DFT results

At the hybrid DFT (HSE06) level, a neutral tin-on-tellurium antisite defect (7-fold site) in cesium barium tin telluride (Cs<sub>2</sub>BaSn<sub>2</sub>Te<sub>4</sub>) in C2/m, #12 (27-atom supercell) shows a greatest distance moved by any host atom of 0.115 angstrom.
According to DFT (r2SCAN), a neutral carbon interstitial defect in intermetallic Mo<sub>2</sub>CuAl<sub>9</sub> in P312, #149 (36-atom supercell) has a greatest distance moved by any host atom of 0.303 angstrom.
At the DFT (r2SCAN) level, a neutral Ag interstitial in Mg4La5Ag in P4/mmm (40-atom cell) shows a greatest distance moved by any host atom of 1.084 angstrom.
According to DFT-PBEsol, a neutral Cd interstitial in Cd4Hg3Te7 in Imm2 (28-atom cell) has a greatest distance moved by any host atom of 2.722 angstrom.